Calculated properties

NiAgBi2 (P-3m1, #164)
functional: DFT (r2SCAN)
occupation n_3d per Ni atom: 9.0
barycentre of the filled part of the Ni 3d band referenced to the Fermi energy: -1.75 eV
occupation n_4d per Ag atom: 9.8
barycentre of the filled part of the Ag 4d band referenced to the Fermi energy: -5.03 eV
occupation n_6s per Bi atom: 1.9
barycentre of the filled part of the Bi 6s band referenced to the Fermi energy: -11.11 eV

La2Ga2Ge (C2/m)
functional: DFT (r2SCAN)
occupation n_5d per La atom: 2.1
barycentre of the filled part of the La 5d band referenced to the Fermi energy: -1.83 eV
occupation n_4f per La atom: 0.1
barycentre of the filled part of the La 4f band referenced to the Fermi energy: -1.50 eV
occupation n_4s per Ga atom: 1.1
barycentre of the filled part of the Ga 4s band referenced to the Fermi energy: -6.27 eV

C2H6N2O (P212121)
functional: r2SCAN+rVV10
occupation n_2p per C atom: 2.4
band center ε_2p − E_VBM of occupied C states: -5.13 eV
occupation n_1s per H atom: 0.6
band center ε_1s − E_VBM of occupied H states: -5.79 eV
occupation n_2p per O atom: 4.8
band center ε_2p − E_VBM of occupied O states: -2.65 eV

Pb2UTeO8 (P21/c, #14)
functional: DFT (r2SCAN)
occupation n_2p per O atom: 4.8
band center ε_2p − E_VBM of occupied O states: -2.48 eV

C12H14I2N2 (P21/c)
functional: r2SCAN+rVV10
occupation n_5p per I atom: 5.7
band center ε_5p − E_VBM of occupied I states: -0.32 eV

Fe4Ni15Sb (P4/mmm)
functional: DFT (r2SCAN)
occupation n_3d per Fe atom: 6.6
barycentre of the filled part of the Fe 3d band referenced to the Fermi energy: -3.85 eV
occupation n_3d per Ni atom: 8.8
barycentre of the filled part of the Ni 3d band referenced to the Fermi energy: -2.41 eV
occupation n_5s per Sb atom: 1.6
barycentre of the filled part of the Sb 5s band referenced to the Fermi energy: -11.08 eV

SrSbS3 (Pnma, #62)
functional: DFT (r2SCAN)
occupation n_5s per Sb atom: 1.7
barycentre of the filled part of the Sb 5s band referenced to the Fermi energy: -9.32 eV
occupation n_5p per Sb atom: 2.4
occupation n_3p per S atom: 4.8
barycentre of the filled part of the S 3p band referenced to the Fermi energy: -2.99 eV

Na2GeOsO6 (P1)
functional: DFT (r2SCAN)
occupation n_4s per Ge atom: 0.6
band center ε_4s − E_VBM of occupied Ge states: -8.11 eV
occupation n_4p per Ge atom: 0.9
band center ε_4p − E_VBM of occupied Ge states: -5.65 eV
occupation n_5d per Os atom: 5.0
band center ε_5d − E_VBM of occupied Os states: -5.19 eV

Y3Ir2PtZn3 (P-62m, #189)
functional: DFT (r2SCAN)
occupation n_3d per Zn atom: 10
barycentre of the filled part of the Zn 3d band referenced to the Fermi energy: -7.28 eV

Ni5Ag3 (Cmmm, #65)
functional: DFT (r2SCAN)
occupation n_3d per Ni atom: 8.9
barycentre of the filled part of the Ni 3d band referenced to the Fermi energy: -1.53 eV
occupation n_4d per Ag atom: 9.8
barycentre of the filled part of the Ag 4d band referenced to the Fermi energy: -5.20 eV

Co5Zn2AlB2 (P4/mbm, #127)
functional: DFT (r2SCAN)
occupation n_2p per B atom: 2.7
barycentre of the filled part of the B 2p band referenced to the Fermi energy: -4.71 eV

La3Ag2Ga4 (C2/m, #12)
functional: DFT (r2SCAN)
occupation n_4s per Ga atom: 1.2
barycentre of the filled part of the Ga 4s band referenced to the Fermi energy: -6.42 eV
occupation n_4p per Ga atom: 2.2
barycentre of the filled part of the Ga 4p band referenced to the Fermi energy: -2.20 eV

CsCdPuS3 (Cmcm)
functional: r2SCAN+rVV10
occupation n_5p per Cs atom: 6.0
band center ε_5p − E_VBM of occupied Cs states: -8.97 eV
occupation n_4d per Cd atom: 10
band center ε_4d − E_VBM of occupied Cd states: -9.21 eV
occupation n_6d per Pu atom: 2.1
occupation n_5f per Pu atom: 5.3

Y3FeTe (P21/m, #11)
functional: r2SCAN+rVV10
occupation n_5p per Te atom: 4.5
barycentre of the filled part of the Te 5p band referenced to the Fermi energy: -4.27 eV

Hf2ON2 (P1)
functional: DFT (r2SCAN)
occupation n_5d per Hf atom: 1.9
band center ε_5d − E_VBM of occupied Hf states: -3.32 eV
occupation n_2p per O atom: 5.0
band center ε_2p − E_VBM of occupied O states: -4.08 eV
occupation n_2p per N atom: 4.2
band center ε_2p − E_VBM of occupied N states: -2.17 eV

Pd3Pt4Sb (I4/mmm)
functional: DFT (r2SCAN)
occupation n_4d per Pd atom: 9.3
barycentre of the filled part of the Pd 4d band referenced to the Fermi energy: -2.72 eV
occupation n_5d per Pt atom: 9.0
barycentre of the filled part of the Pt 5d band referenced to the Fermi energy: -3.15 eV
occupation n_5s per Sb atom: 1.6
barycentre of the filled part of the Sb 5s band referenced to the Fermi energy: -10.39 eV

LiInBr4 (P-42c)
functional: r2SCAN+rVV10
occupation n_5s per In atom: 0.9
band center ε_5s − E_VBM of occupied In states: -5.48 eV
occupation n_5p per In atom: 1.4
occupation n_4p per Br atom: 5.4
band center ε_4p − E_VBM of occupied Br states: -1.17 eV

C20H22Cl2N2O6PdS2 (P-1, #2)
functional: r2SCAN+rVV10
occupation n_3p per Cl atom: 5.6
band center ε_3p − E_VBM of occupied Cl states: -1.78 eV

InSnF3 (Cm, #8)
functional: r2SCAN+rVV10
occupation n_5p per Sn atom: 1.0
band center ε_5p − E_VBM of occupied Sn states: -4.38 eV
occupation n_2p per F atom: 5.6
band center ε_2p − E_VBM of occupied F states: -5.50 eV

C20H6F12O12S4 (P-1, #2)
functional: r2SCAN+rVV10
occupation n_2p per C atom: 2.4
band center ε_2p − E_VBM of occupied C states: -5.71 eV
occupation n_1s per H atom: 0.7
band center ε_1s − E_VBM of occupied H states: -5.83 eV
occupation n_2p per O atom: 4.5
band center ε_2p − E_VBM of occupied O states: -4.89 eV

NiIrCuGa (F-43m, #216)
functional: DFT (r2SCAN)
occupation n_3d per Ni atom: 8.9
barycentre of the filled part of the Ni 3d band referenced to the Fermi energy: -1.60 eV
occupation n_5d per Ir atom: 8.2
barycentre of the filled part of the Ir 5d band referenced to the Fermi energy: -2.87 eV
occupation n_3d per Cu atom: 9.7
barycentre of the filled part of the Cu 3d band referenced to the Fermi energy: -2.78 eV

CsInF4·2H2O (C2/c, #15)
functional: DFT (r2SCAN)
occupation n_2p per O atom: 5.0
band center ε_2p − E_VBM of occupied O states: -2.64 eV
occupation n_1s per H atom: 0.3
band center ε_1s − E_VBM of occupied H states: -5.73 eV
occupation n_2p per F atom: 5.7
band center ε_2p − E_VBM of occupied F states: -1.10 eV

KPbYBr6 (P-31c, #163)
functional: r2SCAN+rVV10
occupation n_4p per Br atom: 5.5
band center ε_4p − E_VBM of occupied Br states: -1.41 eV

Hf5CoZn4 (P4/mmm, #123)
functional: DFT (r2SCAN)
occupation n_5d per Hf atom: 3.5
barycentre of the filled part of the Hf 5d band referenced to the Fermi energy: -2.06 eV
occupation n_3d per Co atom: 7.7
barycentre of the filled part of the Co 3d band referenced to the Fermi energy: -2.52 eV
occupation n_3d per Zn atom: 9.9
barycentre of the filled part of the Zn 3d band referenced to the Fermi energy: -7.42 eV

Ca2Pd3AuAs4 (P-4m2, #115)
functional: DFT (r2SCAN)
occupation n_4p per As atom: 3.9
barycentre of the filled part of the As 4p band referenced to the Fermi energy: -3.77 eV

Pd6Ag5Al (Cmmm, #65)
functional: DFT (r2SCAN)
occupation n_4d per Pd atom: 9.5
barycentre of the filled part of the Pd 4d band referenced to the Fermi energy: -2.40 eV
occupation n_4d per Ag atom: 9.8
barycentre of the filled part of the Ag 4d band referenced to the Fermi energy: -4.29 eV
occupation n_3p per Al atom: 2.0
barycentre of the filled part of the Al 3p band referenced to the Fermi energy: -3.90 eV

CaCu5Ga2 (Immm, #71)
functional: DFT (r2SCAN)
occupation n_3d per Cu atom: 9.8
barycentre of the filled part of the Cu 3d band referenced to the Fermi energy: -3.12 eV
occupation n_4s per Ga atom: 1.5
barycentre of the filled part of the Ga 4s band referenced to the Fermi energy: -6.50 eV
occupation n_4p per Ga atom: 2.8
barycentre of the filled part of the Ga 4p band referenced to the Fermi energy: -2.84 eV

NbMo2Cr (F-43m, #216)
functional: DFT (r2SCAN)
occupation n_4d per Nb atom: 4.2
barycentre of the filled part of the Nb 4d band referenced to the Fermi energy: -2.34 eV
occupation n_4d per Mo atom: 5.2
barycentre of the filled part of the Mo 4d band referenced to the Fermi energy: -2.47 eV
occupation n_3d per Cr atom: 5.1
barycentre of the filled part of the Cr 3d band referenced to the Fermi energy: -1.70 eV

Tl2B12H12 (Fm-3, #202)
functional: DFT (r2SCAN)
occupation n_6s per Tl atom: 1.9
band center ε_6s − E_VBM of occupied Tl states: -2.55 eV
occupation n_6p per Tl atom: 0.4
band center ε_6p − E_VBM of occupied Tl states: -3.28 eV
occupation n_2p per B atom: 2.4
band center ε_2p − E_VBM of occupied B states: -2.77 eV

MoNi14Al (P4/mmm, #123)
functional: DFT (r2SCAN)
occupation n_4d per Mo atom: 5.4
barycentre of the filled part of the Mo 4d band referenced to the Fermi energy: -3.59 eV
occupation n_3d per Ni atom: 8.8
barycentre of the filled part of the Ni 3d band referenced to the Fermi energy: -2.25 eV
occupation n_3p per Al atom: 2.6
barycentre of the filled part of the Al 3p band referenced to the Fermi energy: -4.44 eV

Cu3Au-type ScPt3
functional: DFT (r2SCAN)
occupation n_3d per Sc atom: 1.9
barycentre of the filled part of the Sc 3d band referenced to the Fermi energy: -3.08 eV
occupation n_5d per Pt atom: 8.9
barycentre of the filled part of the Pt 5d band referenced to the Fermi energy: -3.38 eV

Ag7ZnAl4 (C2/m, #12)
functional: DFT (r2SCAN)
occupation n_4d per Ag atom: 9.8
barycentre of the filled part of the Ag 4d band referenced to the Fermi energy: -5.78 eV
occupation n_3d per Zn atom: 10
barycentre of the filled part of the Zn 3d band referenced to the Fermi energy: -8.07 eV
occupation n_3p per Al atom: 2.7
barycentre of the filled part of the Al 3p band referenced to the Fermi energy: -3.89 eV